Simulation summary

1. NaFe₃O₅ in No. 12: r²SCAN+rVV10 net magnetic moment 0.00 μB per formula unit